First-principles data

- AlNi2La2 (Immm): r2SCAN electric field gradient V_zz at La 8.49 ×10²¹ V/m², lanthanum electric field gradient (EFG) asymmetry parameter 0.36, La quadrupolar coupling constant C_Q (absolute value) 42.3 MHz, max. NQR freq. (La) 8.94 MHz, electric field gradient V_zz at Ni 5.91 ×10²¹ V/m², nickel electric field gradient (EFG) asymmetry parameter 0.00
- Tl5FrCl6 (C2/m): r2SCAN+rVV10 electric field gradient V_zz at Fr -8.69 ×10²¹ V/m², francium electric field gradient (EFG) asymmetry parameter 0.42
- C2H8AuClN4S2 (C2/c): r2SCAN+rVV10 electric field gradient V_zz at Cl -1.27 ×10²¹ V/m², chlorine electric field gradient (EFG) asymmetry parameter 0.79, Cl quadrupolar coupling constant C_Q (absolute value) 2.51 MHz, max. NQR freq. (Cl) 1.38 MHz
- Y2ScPd (P4/mmm): r2SCAN electric field gradient V_zz at Pd -2.87 ×10²¹ V/m², palladium electric field gradient (EFG) asymmetry parameter 0.00, Pd quadrupolar coupling constant C_Q (absolute value) 45.8 MHz, max. NQR freq. (Pd) 13.7 MHz
- TlNiO3 (P21/c): r2SCAN+U electric field gradient V_zz at Tl -15.1 ×10²¹ V/m², thallium electric field gradient (EFG) asymmetry parameter 0.34
- ScHf2Zn3 (P4/mmm): r2SCAN electric field gradient V_zz at Sc -1.34 ×10²¹ V/m², scandium electric field gradient (EFG) asymmetry parameter 0.00, Sc quadrupolar coupling constant C_Q (absolute value) 7.10 MHz, max. NQR freq. (Sc) 1.52 MHz, electric field gradient V_zz at Hf 3.06 ×10²¹ V/m², hafnium electric field gradient (EFG) asymmetry parameter 0.00
- InAgSr4 (P21/m): r2SCAN electric field gradient V_zz at Ag 4.32 ×10²¹ V/m², silver electric field gradient (EFG) asymmetry parameter 0.70, electric field gradient V_zz at In -4.55 ×10²¹ V/m², indium electric field gradient (EFG) asymmetry parameter 0.10, In quadrupolar coupling constant C_Q (absolute value) 84.9 MHz, max. NQR freq. (In) 14.1 MHz
- K3SiNO3F6 (P63/mmc): r2SCAN electric field gradient V_zz at O 21.8 ×10²¹ V/m², oxygen electric field gradient (EFG) asymmetry parameter 0.82, O quadrupolar coupling constant C_Q (absolute value) 13.5 MHz, max. NQR freq. (O) 3.68 MHz, electric field gradient V_zz at F 10.6 ×10²¹ V/m², fluorine electric field gradient (EFG) asymmetry parameter 0.00